[DFT-r2SCAN] GaIrO6Sr2 in No. 12: cell volume V = 239.0 Å³, number of atoms in the cell = 20
[PET-OMAD-S (machine-learned potential)] AuSbTe2 in R3m: cell volume V (hexagonal axes, 12 atoms) = 316.2 Å³, volume per atom = 26.35 Å³
[DFT-HSE06] Al2Rh in No. 47: cell volume V = 84.05 Å³, number of atoms in the cell = 6
[DFT-PBEsol] Co2Rh in No. 140: cell volume V = 152.9 Å³, number of atoms in the cell = 12
[DFT-r2SCAN] La2Pt4Y3 in No. 14: cell volume V = 442.4 Å³, number of formula units Z = 2
[DFT-r2SCAN] Zn7Al22O40 in C2: cell volume V (138 atoms) = 1304 Å³
[DFT-PBEsol] GeO4Si in No. 5: cell volume V = 375.5 Å³, number of atoms in the cell = 24
[DFT-r2SCAN] SSe2Ta2 in No. 11: cell volume V (10 atoms) = 196.5 Å³
[DFT-PBE] CMoN4Ti4 in No. 44: cell volume V (Z = 2) = 195.8 Å³, volume per atom = 9.789 Å³
[GFN1-xTB (tight binding)] ScGa3O6 in Cm: cell volume V (20 atoms) = 215.3 Å³
[r²SCAN+rVV10] AuTe2Y in No. 58: cell volume V (Z = 2) = 245.1 Å³, volume per atom = 30.64 Å³
[DFT-PBEsol] Cu2O4Sn in No. 55: cell volume V (Z = 2) = 154.5 Å³